Calculated properties

r2SCAN+rVV10 predicts that Rb₃Ba₂NpSe₆ in C2/m, No. 12 has a magnitude of the spin contribution to the neptunium magnetic moment in the presence of SOC of 2.43 μB.

r²SCAN predicts that PdSbO4 in P2/c has a magnitude of the spin contribution to the palladium magnetic moment in the presence of SOC of 0.54 μB.

r²SCAN gives Mg₃FePt₄ in P4/mmm, No. 123 a magnitude of the spin contribution to the iron magnetic moment in the presence of SOC of 3.41 μB.

r2SCAN+rVV10 gives Sr2PaS4 in Pbam a magnitude of the spin contribution to the protactinium magnetic moment in the presence of SOC of 0.84 μB.

r²SCAN predicts that Rb6IrF12 in R-3 has a magnitude of the spin contribution to the iridium magnetic moment in the presence of SOC of 0.82 μB, a magnitude of the spin contribution to the fluorine magnetic moment in the presence of SOC of 0.12 μB and a total spin magnetization with SOC of 2.75 μB per formula unit.

r2SCAN+rVV10 predicts that K₂LiPuCl₆ in P2₁/c, No. 14 has a magnitude of the spin contribution to the plutonium magnetic moment in the presence of SOC of 4.53 μB and a total spin magnetization with SOC of 4.85 μB per formula unit.

r2SCAN+rVV10 gives Rb₃Mg₂USe₆ in C2/m, No. 12 a magnitude of the spin contribution to the uranium magnetic moment in the presence of SOC of 1.23 μB.

r²SCAN gives EuHfO3 in Imma a magnitude of the spin contribution to the europium magnetic moment in the presence of SOC of 6.69 μB and a total spin magnetization with SOC of 6.98 μB per formula unit.

r²SCAN gives MnTe₂ in Pnnm, No. 58 a magnitude of the spin contribution to the manganese magnetic moment in the presence of SOC of 4.34 μB.

r²SCAN predicts that Fr2Cu3SnF12 in R-3m has a magnitude of the spin contribution to the copper magnetic moment in the presence of SOC of 0.75 μB and a total spin magnetization with SOC of 1.00 μB per formula unit.

r2SCAN+U gives Sr₂Np₂O₇ in P2₁/m, No. 11 a magnitude of the spin contribution to the neptunium magnetic moment in the presence of SOC of 1.58 μB.

r²SCAN gives Li₂ScNpS₄ in P2/m, No. 10 a magnitude of the spin contribution to the neptunium magnetic moment in the presence of SOC of 3.39 μB and a total spin magnetization with SOC of 3.87 μB per formula unit.

r2SCAN+U predicts that K₂CrSnF₆ in C2/m, No. 12 has a magnitude of the spin contribution to the chromium magnetic moment in the presence of SOC of 3.12 μB.

r²SCAN predicts that PbGdCuS3 in Cmcm has a magnitude of the spin contribution to the gadolinium magnetic moment in the presence of SOC of 6.93 μB.

r²SCAN predicts that Co2NiIrGa4 in R-3m has a magnitude of the spin contribution to the cobalt magnetic moment in the presence of SOC of 1.33 μB.

r²SCAN predicts that ScPuO₄ in R-3m, No. 166 has a magnitude of the spin contribution to the plutonium magnetic moment in the presence of SOC of 2.67 μB and a total spin magnetization with SOC of 2.90 μB per formula unit.

r²SCAN gives KFeHfS₃ in P2₁/m, No. 11 a magnitude of the spin contribution to the iron magnetic moment in the presence of SOC of 2.61 μB.

r2SCAN+rVV10 gives Ag₃OsBr₈ in C222, No. 21 a magnitude of the spin contribution to the osmium magnetic moment in the presence of SOC of 1.12 μB.

r2SCAN+rVV10 predicts that K2EuMgSb2 in Pmc21 has a magnitude of the spin contribution to the europium magnetic moment in the presence of SOC of 6.88 μB and a total spin magnetization with SOC of 6.98 μB per formula unit.

r²SCAN gives SrNpZrO6 in P-31c a magnitude of the spin contribution to the neptunium magnetic moment in the presence of SOC of 0.93 μB and a total spin magnetization with SOC of 0.94 μB per formula unit.

r²SCAN predicts that NpB₁₂ in Fm-3m, No. 225 has a magnitude of the spin contribution to the neptunium magnetic moment in the presence of SOC of 2.86 μB and a total spin magnetization with SOC of 3.40 μB per formula unit.

r2SCAN+U predicts that FrNiO₂ in C2/m, No. 12 has a magnitude of the spin contribution to the nickel magnetic moment in the presence of SOC of 0.82 μB.

r2SCAN+rVV10 gives Cs₂KNpCl₆ in R-3m, No. 166 a magnitude of the spin contribution to the neptunium magnetic moment in the presence of SOC of 3.53 μB and a total spin magnetization with SOC of 3.88 μB per formula unit.

r2SCAN+U predicts that Mn₄Ta₂O₉ in Cc, No. 9 has a magnitude of the spin contribution to the manganese magnetic moment in the presence of SOC of 4.15 μB.

r2SCAN+U gives BaNiPuO₆ in P2₁/c, No. 14 a magnitude of the spin contribution to the nickel magnetic moment in the presence of SOC of 0.99 μB, a magnitude of the spin contribution to the plutonium magnetic moment in the presence of SOC of 1.05 μB and a total spin magnetization with SOC of 1.00 μB per formula unit.

r2SCAN+rVV10 gives Rb₄Ce₃US₈ in R-3m, No. 166 a magnitude of the spin contribution to the cerium magnetic moment in the presence of SOC of 1.01 μB, a magnitude of the spin contribution to the uranium magnetic moment in the presence of SOC of 2.42 μB and a total spin magnetization with SOC of 5.85 μB per formula unit.

r²SCAN gives RbKPuF₆ in P-31c, No. 163 a magnitude of the spin contribution to the plutonium magnetic moment in the presence of SOC of 3.36 μB and a total spin magnetization with SOC of 3.86 μB per formula unit.

r2SCAN+U gives PbIn₂NpBr₈ in P2/m, No. 10 a magnitude of the spin contribution to the neptunium magnetic moment in the presence of SOC of 2.87 μB and a total spin magnetization with SOC of 2.89 μB per formula unit.

r²SCAN predicts that Hf3VPd12 in P4/mmm has a magnitude of the spin contribution to the vanadium magnetic moment in the presence of SOC of 1.89 μB and a total spin magnetization with SOC of 1.76 μB per formula unit.

r2SCAN+U predicts that CrAm2TaO6 in C2/m has a magnitude of the spin contribution to the chromium magnetic moment in the presence of SOC of 2.25 μB, a magnitude of the spin contribution to the americium magnetic moment in the presence of SOC of 5.91 μB and a total spin magnetization with SOC of 10.70 μB per formula unit.

r²SCAN predicts that HfCoIrZn in F-43m, No. 216 has a magnitude of the spin contribution to the cobalt magnetic moment in the presence of SOC of 1.25 μB.

r²SCAN gives Pb2CoNpO8 in Cmmm a magnitude of the spin contribution to the cobalt magnetic moment in the presence of SOC of 2.51 μB and a magnitude of the spin contribution to the neptunium magnetic moment in the presence of SOC of 0.93 μB.